Simulation summary

GGA-PBEsol run on Ba2AsBr (R-3m, #166) finished: unit cell volume (hexagonal axes) = 445.8 Å³, number of formula units Z = 3
BEEF-vdW run on YAgAl (P63/mmc, #194) finished: unit cell volume = 132.0 Å³, number of formula units Z = 2
PET-MAD-S 1.6 (machine-learned potential) run on Ru2Al3 (I4/mmm, #139) finished: unit cell volume = 135.8 Å³, number of formula units Z = 2
GGA-PBE run on NiCu (Pm-3m) finished: unit cell volume = 22.73 Å³, number of formula units Z = 1
r²SCAN run on TiNbBe4 (F-43m, #216) finished: unit cell volume (Z = 4) = 271.7 Å³
PET-OMAD-S (machine-learned potential) run on MoW2O9 (Cmmm, #65) finished: unit cell volume = 360.2 Å³, number of atoms in the cell = 24, volume per atom = 15.01 Å³
PBE+D3 run on AgCuO (Cmme, #67) finished: unit cell volume (12 atoms) = 188.0 Å³
GGA-PBEsol run on orthorhombic iron tetraboride finished: unit cell volume (Z = 2) = 70.69 Å³